{"formula": "double perovskite strontium copper tellurate", "case": "for T = 300 K", "xc": "r2SCAN", "lattice thermal conductivity within one 100 nm grain (a) [W/(m K)]": 2.4, "lattice thermal conductivity within one 100 nm grain (b) [W/(m K)]": 2.4, "lattice thermal conductivity within one 100 nm grain (c) [W/(m K)]": 1.9}
{"formula": "Y(CN2)F", "sg": "P21/m, No. 11", "case": "for T = 300 K", "xc": "r2SCAN", "lattice thermal conductivity within one 100 nm grain (a) [W/(m K)]": 4.6, "lattice thermal conductivity within one 100 nm grain (b) [W/(m K)]": 5.6, "lattice thermal conductivity within one 100 nm grain (c) [W/(m K)]": 4.0}
{"formula": "baddeleyite-type NbON", "sg": "P21/c", "case": "at 600 K", "xc": "r2SCAN", "lattice thermal conductivity within one 100 nm grain (a) [W/(m K)]": 6.5, "lattice thermal conductivity within one 100 nm grain (b) [W/(m K)]": 7.4, "lattice thermal conductivity within one 100 nm grain (c) [W/(m K)]": 7.1}
{"formula": "WMoTe4", "sg": "P-6m2, No. 187", "case": "for T = 300 K", "xc": "r²SCAN+rVV10", "lattice thermal conductivity within one 100 nm grain (a) [W/(m K)]": 12, "lattice thermal conductivity within one 100 nm grain (b) [W/(m K)]": 12, "lattice thermal conductivity within one 100 nm grain (c) [W/(m K)]": 0.51}